- Ca$_2$SO (P4/mmm): GGA-PBEsol Debye characteristic temperature from elastic data 534.8 K
- niobium monocarbide (P-6m2): LDA Debye characteristic temperature from elastic data 559.6 K [measured: NbC (Fm-3m): Debye temperature = 761 K (calorimetric, per gram-atom of alloy, low-temperature heat capacity)]